Calculated properties

* AgNi$_{2}$Ga (P4/mmm, #123): PBEsol+DMFT Sommerfeld coefficient γ 3.092 mJ/(mol K²)